First-principles data

| Crystal | Symmetry | System | Functional | Remark | N<sub>unpaired</sub> (q = +1) | N<sub>unpaired</sub> (q = 0) | N<sub>unpaired</sub> (q = -2) | N<sub>unpaired</sub> (q = -3) |
|---|---|---|---|---|---|---|---|---|
| SrLaAgSe2S | Cmcm | La vacancy | r2SCAN+rVV10 with HSE06 band edges | further charges may be stable | 0.00 | 1 | 1 | 0.00 |